First-principles data

crystal	space group	system	theory	remark	result	measured
cubic Nb₂CrMn	Fm-3m	+1% [001] uniaxial strain	DFT (LDA)	-	volume 13.8 Å³/atom	-
CuFe2V3O12	P-1	-	r2SCAN+U	-	magnetic moment 0.00 μB/atom	-
monoclinic Cs₂Er₂US₆	C2/m	-	r2SCAN+rVV10	4f levels left out	energy above hull 0.0 meV/atom; density 5.08 g/cm³; net moment without 4f moments 0.00 μB per formula unit; formation energy with spin-orbit coupling -2.071 eV/atom	-
Hf3TaSe8	R-3m	-	HSE06+D3(BJ)	doubtful: it includes the strain energy of another functional's geometry	formation energy -1.32 eV/atom	-
orthorhombic Rh₆ZnIn₅	Cmmm	-	DFT-r2SCAN	-	width of hyperbolic range 0.00 eV; mean interband ε2 from 800 to 2500 nm 20	-
Cs2MoCl4Br2	I4/mmm	K substituting for Cs, 1 in 8	DFT-HSE06	-	calculated gap between filled and empty levels 1.402 eV; net spin moment of the cell 8 μB; largest spin moment on one atom 1.717 μB	-
wurtzite ZnO	P63mc	+1.6% biaxial strain in the (10-10) plane, other dimensions held	TASK	-	calculated smallest direct gap 1.984 eV	unstrained ZnO (P63mc): band gap = 3.37 eV (300 K)
monoclinic YScGe₂O₇	C2	-	DFT-r2SCAN	-	volume 13.1 Å³/atom	-
triclinic Fe₅(PO₄)₄	P-1	-	r2SCAN+U	-	shear modulus 45 GPa; Young's modulus 112 GPa	-
Pb2Cd2SnSe5	P-1	-	HSE12s	-	calculated smallest direct gap 1.428 eV	-
Er2Co3Ge5	C2/c	-	DFT-r2SCAN	-	states at the Fermi level per eV per atom of its element (Er 5d) 0.38; states at the Fermi level per eV per atom of its element (Co 3d) 0.67; states at the Fermi level per eV per atom of its element (Ge 4s) 0.021; states at the Fermi level per eV per atom of its element (Ge 4p) 0.19	-
tetragonal Rb₈Au₅Cl	I-4	-	DFT-r2SCAN	-	plasma frequency 1.04 eV; rms Fermi velocity 1.59 ×10⁵ m/s; resistivity times mean free path 78.7 ×10⁻¹⁶ Ω m²; lowest plasma frequency 0.86 eV; highest plasma frequency 1.12 eV; resistivity times mean free path along best axis 69.8 ×10⁻¹⁶ Ω m²	-
orthorhombic CaLaAg₃	Cmcm	-	DFT-r2SCAN	-	formation energy -0.28 eV/atom	-
monoclinic AlVTe₂O₈	P2₁/c	-	revPBE+D3	-	formation energy -1.74 eV/atom	-
orthorhombic La₃AsS₆	Cmc2₁	-	r2SCAN+rVV10 shifted to the HSE06 gap	-	refractive index at 589 nm (along a) 2.67; refractive index at 589 nm (along b) 2.69; refractive index at 589 nm (along c) 2.72	-
monoclinic KI₂	C2/m	-	r2SCAN+rVV10	-	nearest neighbours (I–I) 2.82 Å; nearest neighbours (K–I) 3.47 Å	-